Ca2Rh3Ir2B4 in Fmmm / DFT (r2SCAN) / calculated band gap in the presence of spin-orbit coupling: 0.00 eV
Y3InO6 in R-3, Y vacancy (V_Y), in the growth limit that most favours this defect / r²SCAN with HSE06 band edges / formation energy with the Fermi level at midgap: 3.18 eV
Mn5Ga6 in Immm / MACE-MPA-0 (machine-learned potential) / compression modulus: 86 GPa
CdHgS2 in P3m1 / hybrid DFT (HSE06) / enthalpy of formation: -0.52 eV per atom
V5Mn4Ir in P4/mmm / DFT (r2SCAN) / N(EF) including spin-orbit coupling: 0.59 per eV per atom / cohesive energy with SOC: 4.52 eV per atom
Ag2SiO3 in P2_12_12_1 / DFT (r2SCAN) / enthalpy of formation: -1.58 eV per atom
CaZn15Si16As16P16 in C2 / r²SCANh / enthalpy of formation: -0.35 eV per atom
K2ZnO2(100) slab in Ibam / r²SCAN+rVV10 / specific surface energy: 0.65 J/m²